Calculated properties

Q: What does GFN1-xTB (tight binding) give for triclinic niobium trisulfide (remark: doubtful)?
A: The volume of the conventional unit cell (16 atoms) is 259.6 Å³.

Q: What does r2SCAN meta-GGA give for CsHBr4 in C2/m?
A: The volume of the conventional unit cell is 401.0 Å³ and the number of formula units Z is 2.